Simulation summary

We ran r2SCAN+rVV10 with HSE06 band edges on Li_Zn in kesterite Ag2ZnSnTe4 (in the growth that favours it most) and found that its charge-state 0 formation energy (EF at the VB maximum) is 0.56 eV and its charge-state -1 formation energy (EF at the VB maximum) is 0.60 eV.

When RuBrCl6 [C2/c] is calculated with r2SCAN+rVV10, the absolute value of eQV_zz/h at the bromine nucleus is 945 MHz and the frequency of the uppermost Br NQR line is 473 MHz.

When the single-layer PtSe2/Ti(0001) interface is calculated with r2SCAN+rVV10 with HSE06 band edges (remark: the sheet didn't stay whole; this method failed a lab check: a barrier's change between two contacts, against spectra), the n-type SBH is 1.73 eV and the p-type SBH is 0.00844 eV.

We ran r2SCAN shifted to the HSE06 gap on K2Na2Eu4Nb2O13 [C2/c] and found that its index of refraction at 589 nm along a principal axis tilted 42° from a is 1.90, its refractive index (589 nm, 16° from c) is 1.93 and its nb(589 nm) is 1.94.

We ran HSE06 on NaCeSn2Cl8 [P-1] and found that its calculated band gap is 4.08 eV.

We ran PET-OMAD-S+D3(BJ) (machine-learned potential) on MgHgZn2Se4 [P-4m2] and found that its B0 is 59 GPa.

We ran r2SCAN on LiCaCoH6 [F-43m] and found that its E_f is -0.49 eV/atom.

When AgSmSe2 [R-3m] is calculated with PBEsol, the mean density of states in a window of roughly ±0.2 eV centred on EF is 2.528 states/eV per atom, the mean carrier speed at the Fermi energy is 0.605 10⁵ m/s, the near-EF spin polarization is 93.13 % and the maximum local spin moment is 5.266 Bohr magnetons.

We ran PBEsol+D3 on AgAuAl2S4 [I-4] and found that its electron effective mass m* is 0.19 m_e.

We ran r2SCAN+rVV10 with HSE06 band edges on P63mc MoN(10-10) on P42/nmc HfO2(001) (remark: this method failed a lab check: a barrier's change between two metals on one substrate) and found that its n-type SBH is 1.92 eV and its p-type SBH is 4.39 eV.

We ran r2SCAN on Y4Ir2In5 [P2/m] and found that its modulus of rigidity is 33.0 GPa, its E-modulus is 85.6 GPa, its lateral contraction ratio ν is 0.30, its mass per unit volume is 8.16 g cm⁻³, its inverse volume compressibility is 69.6 GPa and its elastic anisotropy (universal index) is 0.55.

We ran r2SCAN+rVV10 on RbHgTlTe [F-43m] and found that its electron effective mass m* is 0.45 m_e.

When Sr3Zn2P4 [C2/m] is calculated with HSE06, the calculated band gap is 0.25 eV.

We ran r2SCAN on PdAu6 [R-3m] and found that its mass per unit volume is 17.73 g cm⁻³, its decomposition energy ΔEd (compound minus competing phases) is 25 meV per atom, its cohesive energy Ec is 3.52 eV/atom and its density of states at the Fermi energy is 0.28 per eV per atom.

When Ti2Pt [I4/mmm] is calculated with r2SCAN, the average volume per atom is 15.9 Å^3/atom.

We ran r2SCAN on MgAg [Pnma] and found that its Fermi-level density of states is 0.31 per eV per atom.

When A15 Mo3Ga [Pm-3n] is calculated with r2SCAN, the average Bader volume of Mo is 15.5 Å³ and the average Bader volume of Ga is 13.6 Å³.

When Ba2MgGe2O7 [P-421m] is calculated with r2SCAN shifted to the HSE06 gap, the static refractive index n(0) is 1.71, the optical dielectric constant is 2.92, the RI at 589 nm is 1.73, the long-wavelength Δn is 0.037, the birefringence at 589 nm is 0.039 and the Abbe coefficient is 50.

When Cd2Zn3S2Te3 [R3m] is calculated with PET-MAD-S 1.6 (machine-learned potential), the wavenumber of the lowest-lying optical phonon at the Brillouin zone centre (negative if imaginary) is 24.37 1/cm, the mean κ_lat (T = 300 K) is 3.268 W/m-K, the in-plane (⊥ c) lattice thermal conductivity at 300 K is 3.738 W/m-K, the lattice thermal conductivity in the c direction at 300 K is 2.326 W/m-K and the Tr(κL)/3 at 300 K with zero isotopic mass variance is 3.324 W/m-K.

We ran r2SCAN on BaMg4AuZn2 [R-3m] and found that its bare plasma frequency ωpl is 4.70 eV, its rms Fermi velocity ⟨v_F²⟩^(1/2) is 6.90 ×10⁵ m/s, its λ × ρ0 is 16.9 ×10⁻¹⁶ Ω m², its minimum plasma energy ħω_p is 2.61 eV, its max. plasma freq. is 5.46 eV and its ρλ along the most favorable axis is 12.9 ×10⁻¹⁶ Ω m².

We ran r2SCAN on Pd12SnSb3 [P4/mmm] and found that its unscreened intraband plasma energy is 3.88 eV, its lowest bare plasma energy over all polarisations is 3.48 eV, its lowest plasmon energy is 13.93 eV, its −ε1/ε2 at 633 nm is 0.21, its opaque-surface solar absorptance α_sol is 38 % and its luminous transmittance of a 10 nm thick film is 17 %.

When C13H12N2O2 [P21] is calculated with r2SCAN+rVV10, the shortest H–N bond length is 1.01 Å, the shortest C–H bond length is 1.08 Å, the shortest O–N bond length is 1.23 Å, the shortest C–N bond length is 1.36 Å and the dNN(C–C) is 1.38 Å.

When Y4RhIr2 [R-3m] is calculated with r2SCAN, the unscreened intraband plasma energy is 3.74 eV, the lowest bare plasma energy over all polarisations is 3.66 eV, the lowest plasmon energy is 11.34 eV, the −ε1/ε2 at 633 nm is 0.20, the opaque-surface solar absorptance α_sol is 45 % and the luminous transmittance of a 10 nm thick film is 32 %.

When Li6V2OF11 [P1] is calculated with r2SCAN+U shifted to the HSE06 gap, the static refractive index n(0) is 1.62, the optical dielectric constant is 2.62, the RI at 589 nm is 1.70, the long-wavelength Δn is 0.285, the birefringence at 589 nm is 0.457 and the direct-transition absorption onset at α = 1 × 10⁴ cm⁻¹ is 2.85 eV.